Compound & Space group & Functional & Result \\
\hline
O6 Pb2 S1 Se1 & Pm, monoclinic & GGA-PBEsol & volume of the conventional unit cell (10 atoms) 150.2 Å³ \\
In$_{2}$Al$_{2}$N$_{3}$Sb & Pm & PET-OMat-S (machine-learned potential) & volume of the conventional unit cell (Z = 1) 136.2 Å³ \\